Simulation summary

When Sr3AlO (space group Pm-3m) is calculated with DFT (r2SCAN), the lowest optical phonon at the zone centre (negative if imaginary) is 83.36 cm⁻¹, the mean linear thermal expansion coefficient at 300 K is 15.63 10⁻⁶/K, the mean Grüneisen parameter at 300 K is 1.401, the heat capacity at constant pressure at 300 K is 123.50 J/(mol K) and the entropy at 298.15 K is 190.40 J/(mol K). We ran DFT (PBEsol) on strontium zinc phosphide (SrZn2P2) (space group P-3m1, No. 164) and found that its entropy at 298.15 K is 158.40 J/(mol K). When ZrTaNb6 (space group Amm2) (+1.2% shear strain between [001] and [010]) is calculated with PBEsol+DMFT, the electronic heat capacity coefficient γ is 31.992 mJ/(mol K²). We ran DFT (r2SCAN) on gallium aluminum silicide (GaAl14Si) (space group Amm2, No. 38) and found that its energy above hull is 66 meV/atom, its cohesive energy is 3.55 eV/atom, its states at Fermi level is 0.36 per eV per atom, its unenhanced Sommerfeld coefficient is 13.8 mJ/(mol K²) and its density is 3.11 g/cm³. When NbAg4 intermetallic (space group I4/m, No. 87) is calculated with PBEsol+DMFT, the electronic heat capacity coefficient γ is 20.250 mJ/(mol K²). We ran DFT (r2SCAN) on yttrium molybdenum germanide (YMoGe3) (space group P63/mmc, No. 194) and found that its energy above hull is 135 meV/atom, its cohesive energy is 4.64 eV/atom, its states at Fermi level is 0.29 per eV per atom, its unenhanced Sommerfeld coefficient is 3.40 mJ/(mol K²) and its density is 7.08 g/cm³. When Ni5Al3 intermetallic (space group Cmmm, No. 65) (+2% (100) biaxial strain, out-of-plane dimension fixed) is calculated with PBEsol+DMFT, the electronic heat capacity coefficient γ is 14.792 mJ/(mol K²). We ran PBEsol+DMFT on CoAl7 intermetallic (space group Fm-3m, No. 225) (lattice fixed to that of CoPd7) and found that its electronic heat capacity coefficient γ is 10.184 mJ/(mol K²).